First-principles data

Bi(HSeO3)(SeO3) (Cc) | r²SCAN | high-frequency dielectric constant ε∞ (r2SCAN): 3.72
copper magnesium tin selenide (I-42m) | r²SCAN | high-frequency dielectric constant ε∞ (r2SCAN): 10.83